Calculated properties

rSCAN run on Tl3AsO3 (R3m, No. 160) finished: cell volume V (hexagonal axes, 21 atoms) = 441.3 Å³, volume per atom = 21.02 Å³
r2SCAN+rVV10 run on Sr2CoO3Cl (Pmmn, No. 59) finished: cell volume = 214.2 Å³, number of formula units Z = 2, volume per atom = 15.30 Å³
GGA-PBEsol run on YIn2AlN4 (Cmmm) finished: unit cell volume (Z = 2) = 190.1 Å³
DFT-LDA run on Ti3IrPd2Ge2Si (Amm2, No. 38) finished: unit cell volume = 261.0 Å³, number of atoms in the cell = 18, volume per atom = 14.50 Å³